crystal  symmetry  functional  result
Ge1 Mg2 N1 Y1  No. 123  r2SCAN  volume of the conventional unit cell (Z = 1) 85.60 Å³
Co1 F4 Li1  No. 9  r2SCAN  cell volume V (Z = 4) 252.5 Å³
Ag1 In1  No. 166  r2SCAN  unit cell volume (hexagonal axes, Z = 3) 124.6 Å³
C16 O48 Re1 Ti7  No. 2  r2SCAN  volume of the conventional unit cell (72 atoms) 833.8 Å³; volume per atom 11.58 Å³
C<sub>10</sub>H<sub>22</sub>Cl<sub>4</sub>N<sub>2</sub>Pd  No. 14  r2SCAN+rVV10  cell volume V (Z = 2) 755.0 Å³; volume per atom 9.680 Å³
strontium hexahydroxocuprate(II)  No. 14  r2SCAN  unit cell volume (30 atoms) 284.7 Å³
Ba1 O2 Se1 Zr1  No. 123  PBEsol  unit cell volume 96.42 Å³; number of formula units Z 1
Al1 As3 Sc2  No. 187  optB88-vdW  unit cell volume (Z = 1) 123.7 Å³